First-principles data

* Hf2Ni2AlSb in I-42d, holes: r2SCAN + spin-orbit coupling (remark: The undoped crystal's own electrons and holes change the coefficient by 10 μV/K or more up to 10¹⁹ per cm³ at 600 K and up to 10²⁰ at 900 K, and the second set's often at heavier doping and lower temperature too. Those values, of which some even have their sign reversed, hang on the gap, and on giving electrons and holes the same relaxation time. HSE06 gives these bands a gap of 0.59 eV) absolute Seebeck coefficient S(T = 300 K) at doping level N = 1e+18 cm⁻³ 668 μV/K, absolute Seebeck coefficient S(T = 300 K) at doping level N = 1e+19 cm⁻³ 470 μV/K, absolute Seebeck coefficient S(T = 300 K) at doping level N = 1e+20 cm⁻³ 277 μV/K, absolute Seebeck coefficient S(T = 300 K) at doping level N = 1e+21 cm⁻³ 114 μV/K
* LaPdBi in F-43m, electrons: HSE06 + spin-orbit coupling absolute Seebeck coefficient S(T = 300 K) at doping level N = 1e+18 cm⁻³ -461 μV/K, absolute Seebeck coefficient S(T = 300 K) at doping level N = 1e+19 cm⁻³ -394 μV/K, absolute Seebeck coefficient S(T = 300 K) at doping level N = 1e+20 cm⁻³ -198 μV/K, absolute Seebeck coefficient S(T = 300 K) at doping level N = 1e+21 cm⁻³ -46 μV/K